Computed values

Q: What does r2SCAN+rVV10 give for RbIO3 (R3m)?
A: The unit cell volume (hexagonal axes, 15 atoms) is 270.5 Å³.

Q: What does SCAN give for LuB2C2 (P4/mbm, No. 127)?
A: The unit cell volume is 96.17 Å³ and the number of formula units Z is 2.

Q: What does r2SCAN give for Li8Ca3ZnF16 (P4/nmm)?
A: The unit cell volume (Z = 2) is 575.7 Å³.

Q: What does LDA give for zinc-blende CdO?
A: The unit cell volume (8 atoms) is 126.1 Å³ and the volume per atom is 15.76 Å³.

Q: What does OFR2 give for YCo2P2 (I4/mmm, No. 139)?
A: The unit cell volume is 135.4 Å³ and the number of formula units Z is 2.

Task: estimate the PBEsol result for HfRuN2 (Pmma).
Answer: unit cell volume 84.35 Å³, number of formula units Z 2 and volume per atom 10.54 Å³

Task: estimate the r2SCAN result for NbVC2 (R-3m, No. 166).
Answer: unit cell volume (hexagonal axes, Z = 3) 121.7 Å³ and volume per atom 10.14 Å³

Task: estimate the PBEsol result for Ni6GeSi (P4/mmm, No. 123).
Answer: unit cell volume 85.45 Å³ and number of formula units Z 1

Task: estimate the PET-OMAD-S (machine-learned potential) result for NaN3 (R-3m).
Answer: unit cell volume (hexagonal axes) 175.8 Å³, number of formula units Z 3 and volume per atom 14.65 Å³

Task: estimate the r2SCAN+rVV10 result for ZnN4H8Cl2 (C2/m).
Answer: unit cell volume 275.1 Å³ and number of atoms in the cell 30

Q: What does PBEsol give for ordered Hf0.5Zr0.375Ti0.125 (Pmn2_1, No. 31)?
A: The unit cell volume is 341.6 Å³, the number of atoms in the cell is 16 and the volume per atom is 21.35 Å³.

Task: estimate the PBEsol result for Y5PdIn4 (P4/mmm, No. 123).
Answer: unit cell volume 245.7 Å³ and number of formula units Z 1

Q: What does revTPSS give for GeSi3 (P-4m2, No. 115)?
A: The unit cell volume is 81.46 Å³, the number of formula units Z is 1 and the volume per atom is 20.36 Å³.

Task: estimate the HISS result for CdCrSi4O10 (P4/ncc, No. 130).
Answer: unit cell volume (64 atoms) 811.6 Å³ and volume per atom 12.68 Å³

Task: estimate the r2SCAN result for LiAgAl2S4 (Pmn2_1, No. 31).
Answer: unit cell volume 327.2 Å³, number of formula units Z 2 and volume per atom 20.45 Å³

Task: estimate the PBE result for Cs2Cu2HfSe4 (P4_2/mcm, No. 132).
Answer: unit cell volume (18 atoms) 531.7 Å³

Task: estimate the r2SCAN+rVV10 result for Cs4Cl3F (Cmmm).
Answer: unit cell volume (16 atoms) 599.4 Å³

Task: estimate the PBEsol result for V3N5 (Cmcm, No. 63).
Answer: unit cell volume (Z = 4) 329.4 Å³

Task: estimate the rSCAN result for Mg3BeN2O (P4/mmm).
Answer: unit cell volume 70.74 Å³, number of atoms in the cell 7 and volume per atom 10.11 Å³

Q: What does r2SCAN give for ordered Al0.75Ga0.25As (P-43m, No. 215)?
A: The unit cell volume is 183.5 Å³ and the number of atoms in the cell is 8.

Q: What does PBEsol give for WTa (Fd-3m, No. 227)?
A: The unit cell volume (Z = 8) is 263.7 Å³.

Q: What does r2SCAN give for orthorhombic SmAlO3?
A: The unit cell volume is 208.8 Å³ and the number of formula units Z is 4.

Task: estimate the PBE+D3(BJ) result for Sn2PtSe6 (R-3).
Answer: unit cell volume (hexagonal axes, Z = 3) 640.6 Å³

Task: estimate the rev-vdW-DF2 result for gamma-TiCu (P4/nmm).
Answer: unit cell volume 56.54 Å³ and number of formula units Z 2

Task: estimate the r2SCAN result for Ba2TeBrCl2 (I4/mmm, No. 139).
Answer: unit cell volume (Z = 4) 877.9 Å³

Task: estimate the r2SCAN result for VFeGaC (P-3m1, No. 164).
Answer: unit cell volume 89.41 Å³, number of atoms in the cell 8 and volume per atom 11.18 Å³

Task: estimate the r2SCAN result for AgAu (R-3m).
Answer: unit cell volume (hexagonal axes) 104.3 Å³ and number of atoms in the cell 6

Q: What does MACE-MPA-0 (machine-learned potential) give for Ti3NbCN3 (R3m, No. 160)?
A: The unit cell volume (hexagonal axes) is 240.1 Å³ and the number of atoms in the cell is 24.

Q: What does r2SCAN+rVV10 give for BaPbI4 (C2/m)?
A: The unit cell volume is 561.6 Å³ and the number of formula units Z is 2.

Task: estimate the r2SCAN result for KBa2PdH5 (I4/mcm, No. 140).
Answer: unit cell volume (Z = 4) 673.2 Å³

Task: estimate the r2SCAN-L result for VPd2Zn (P4/mmm, No. 123).
Answer: unit cell volume (4 atoms) 56.85 Å³

Q: What does PBEsol give for GeSi7 (R3)?
A: The unit cell volume (hexagonal axes) is 438.6 Å³ and the number of formula units Z is 3.